Formula & Space group & Functional & Result \\
\hline
A15 Nb₃Os & Pm-3n & r2SCAN & cell volume 136.3 Å³; number of formula units Z 2 \\
NaBiS₂ & I4₁/amd & LDA & cell volume 354.2 Å³; number of atoms in the cell 16 \\
Zn₈S₃SeTe₄ & P3m1 & PBEsol & cell volume 381.7 Å³; number of atoms in the cell 16 \\
Na₂Tl₂SiSe₄ & C2/c & r²SCAN+rVV10 & cell volume (36 atoms) 983.2 Å³ \\